Calculations on Zr6Nb [R-3] with MACE-MPA-0 (machine-learned potential) yield a unit cell volume (hexagonal axes) of 474.4 Å³, a number of formula units Z of 3 and a volume per atom of 22.59 Å³. Calculations on Sr2Ga2I [P63/mmc] with r²SCAN+rVV10 yield a unit cell volume (10 atoms) of 302.3 Å³ and a volume per atom of 30.23 Å³. With DFT-PBEsol, we obtain for GaNbO4 [P2_1/c] a unit cell volume (Z = 2) of 118.9 Å³ and a volume per atom of 9.906 Å³. Calculations on Ga2Al2P3Sb [P3m1] with GFN1-xTB (tight binding) yield a unit cell volume of 184.1 Å³ and a number of formula units Z of 1.